Calculated properties

At the r2SCAN meta-GGA level, BaSrInNbO$_{6}$ [F$\bar{4}$3m] shows a per-atom electron population of the occupied Ba(5p) states of 5.9, an occupied Ba 5p band centre relative to the VBM of -10.37 eV, a per-atom electron population of the occupied In(5s) states of 0.5, an occupied In 5s band centre relative to the VBM of -5.31 eV, a per-atom electron population of the occupied In(5p) states of 0.7 and an occupied In 5p band centre relative to the VBM of -3.34 eV.
According to DFT (PBEsol), PbSnMgTe3 [C2/m] (C2 order with 57% unlike pairs) (remark: doubtful: a label or description may not fit the structure that was computed) has a photon energy at which the absorption coefficient reaches 10 μm⁻¹ of 1.110 eV, a reflectance at 589 nm of 60.22 %, an index of refraction at 589 nm of 5.652, an extinction coefficient k at 589 nm of 3.547, an index of refraction at 193 nm of 1.163 and an extinction coefficient k at 193 nm of 2.251.
At the r2SCAN meta-GGA level, Na$_{3}$LiWO$_{5}$ [P$\bar{1}$] shows a m$_{e}$* at 7° from b of 3.3 m0, a conduction-band effective mass at 15° from [101] of 7.2 m0 and a conduction-band effective mass at 13° from [10$\bar{1}$] of 11 m0.
According to r²SCAN+U, NiWO(PO$_{4}$)$_{2}$ [Pnma] has an E$_{form}$ of -2.2 eV/atom.
According to r²SCAN with HSE06 band edges, N$_{\mathrm{O}}$ in GeSiO$_{4}$ [P3$_{1}$21] (6c site (0.13, 0.72, 0.79), most favorable growth conditions for this defect) has a formation energy at the VBM for charge state +1 of 1.77 eV, a formation energy at the VBM for charge state 0 of 3.17 eV and a formation energy at the VBM for charge state -1 of 6.73 eV.
According to r²SCAN+rVV10, Rb$_{2}$TcBrCl$_{5}$ [I4mm] has a splitting between the top valence band and the next same-spin band of 0.00 eV.
At the r²SCAN with HSE06 band edges level, Tb on Zn's site in RbZnBe3F9 [P-6c2] (in the growth that favours it most) shows a formation energy at the VBM for charge state +1 of -4.14 eV, a formation energy at the VBM for charge state 0 of 2.44 eV and a formation energy at the VBM for charge state -1 of 10.96 eV.
At the r²SCAN+rVV10 level, Al4SnGeSb4 [R3m] (temperature: 300) shows a maximum directional lattice thermal conductivity at 300 K from the Boltzmann transport equation with r2SCAN of 38.24 W/m·K, a mean κ$_{lat}$ at 300 K with no phonon–isotope scattering (r2SCAN phonon BTE) of 35.66 W/m·K, a 4-phonon to total scattering rate ratio for heat-carrying modes (phonon BTE, r2SCAN, 300 K) of 18.5 %, a phonon mean-free-path at a normalised accumulated thermal conductivity of 0.5 at 300 K (Peierls–Boltzmann equation, r²SCAN) of 482.0 nm, a lattice thermal conductivity along the a axis at 300 K from the Boltzmann transport equation with r2SCAN of 38.24 W/m·K and a component of the lattice thermal conductivity tensor along b at 300 K (DFT-r2SCAN, BTE) of 38.24 W/m·K.
According to r²SCAN+rVV10, Fm-3m KCl(100) on Pm-3m Na3OCl(100) has an ideal work of separation of 0.724 J m⁻², a minimum atom–atom distance between film and substrate of 2.55 angstrom and an interface dipole (ID) of -0.681 eV.
At the HSE06 hybrid DFT level, the (Vac$_{\mathrm{Zn}}$ + Vac$_{\mathrm{S}}$) complex in zinc-blende ZnS [F$\bar{4}$3m] (remark: the host may rearrange around v_S–v_Zn(+2)) shows a charge-state transition level (2+/0) referenced to the VBM of 0.30 eV and a charge-state transition level (2+/0) under the CBM of 3.08 eV.
At the r2SCAN meta-GGA level, dipotassium hexafluorozirconate (K$_{2}$ZrF$_{6}$) [Cmcm] (remark: has imaginary modes; without LO-TO splitting) shows a highest phonon wavenumber at q = 0 (without LO–TO splitting) of 542 1/cm.
According to r2SCAN meta-GGA, Y$_{3}$Ni$_{2}$In$_{3}$ [P$\bar{6}$2m] has an average QTAIM charge of Y of 1.56 e, an average QTAIM charge of Ni of -1.27 e and an average QTAIM charge of In of -0.71 e.
At the DFT (PBEsol) level, GeBiF$_{5}$ [C2/c] (remark: doubtful) shows a unit-cell edge length a of 9.287 angstrom.
According to r2SCAN meta-GGA, Ni$_{14}$RhZn [Amm2] has a Drude plasma frequency of 4.88 eV, a Fermi velocity v$_{F}$ (rms) of 2.94 ×10⁵ m/s, an interconnect figure of merit ρλ of 8.37 ×10⁻¹⁶ Ω m², a lowest plasma frequency ω$_{p}$ of 4.54 eV, a largest intraband plasma frequency of 5.10 eV and a figure of merit ρλ along the optimal transport axis of 7.60 ×10⁻¹⁶ Ω m².
According to r²SCAN+rVV10, C$_{4}$H$_{6}$Cl$_{2}$N$_{2}$OV [P$\bar{1}$] has a convex hull distance ΔE$_{hull}$ of 262 meV per atom, an atomization energy per atom of 4.58 eV/atom and a density ρ of 1.81 g/cm^3.
According to r2SCAN meta-GGA, Y4ScAu5 [P4/mmm] has a shear modulus μ of 35.7 GPa, an elastic modulus (E) of 95.4 GPa, a ν of 0.34, a density ρ of 10.3 g/cm^3, a bulk modulus B of 98.4 GPa and an elastic anisotropy index Aᵁ of 0.01.
According to r2SCAN meta-GGA, MgZrIn$_{2}$ [Cmmm] has a density of states at the Fermi level of 0.37 per eV per atom.
At the r2SCAN meta-GGA level, the (10$\bar{1}$0) surface of CdSn$_{3}$Se$_{4}$ [R$\bar{3}$m] (slab thickness = 4.8 Å) shows a surface electron affinity of 4.0 eV.
According to r²SCAN+rVV10, the W(100) (Im$\bar{3}$m)/Ba$_{3}$Nb$_{2}$O$_{8}$(01$\bar{1}$2) (R$\bar{3}$m) interface (remark: this method failed a lab check: work of separation) has an ideal work of separation of 1.42 J m⁻².
According to HSE06 hybrid DFT, YNi$_{4}$GaAl$_{2}$ [R$\bar{3}$m] has an incompressibility of 124 GPa.
According to r2SCAN meta-GGA, La$_{2}$AuZn$_{3}$ [Fmmm] has an imaginary dielectric function ε$_{2}$ (interband only) at 3 eV of 6.1 and an imaginary dielectric function ε$_{2}$ (interband only) at 5 eV of 7.2.
At the r2SCAN meta-GGA level, ScCo$_{2}$B$_{2}$ [I4/mmm] shows a L* (CIELAB colour) of 77, an a* (CIELAB colour) of 1, a CIELAB b* of 1 and a C* value in CIELAB color space of 1.
At the rVV10 level, Mo3S3Se2Te [P3m1] (-0.8% uniaxial strain along [1-100]) shows a minimum optical phonon frequency ω$_{min}$ at the Γ point (imaginary modes negative) of 19.57 1/cm.
According to r²SCAN+rVV10, Cs2EuCl5 [Pnma] has a net magnetization of 0.26 T.